Cu3Au-type MnNi3, aluminum substituting for nickel (Al_Ni), 16.7% Al doping by DFT (PBEsol) -> mean distance from the doped site to its 12 nearest neighbours 2.519 Å, change in volume per atom 4.577 %